DFT results

Within HSE06, Rb2KOBr in P4/mmm is found to have a calculated band gap Eg of 1.76 eV.
Within HSE06, C10H5IO3 in P-1 is found to have a calculated band gap Eg of 3.10 eV.
FeGaIrO6 in P-31c was studied in HSE06, where its calculated band gap Eg equals 1.24 eV.
Within HSE06, FrMgI3 in P63/mmc is found to have a calculated band gap Eg of 4.03 eV.
Within HSE12s, Ba3LaAg4 in P4/mmm is found to have a calculated band gap Eg of 0.00 eV.
Within HSE06, RbCaVS4 in P2_1/m is found to have a calculated band gap Eg of 2.33 eV.
Rb3NpPu3S8 in R-3m was studied in HSE06, where its calculated band gap Eg equals 1.83 eV.
Within HSE06, VB4O7 in Cmcm is found to have a calculated band gap Eg of 3.72 eV.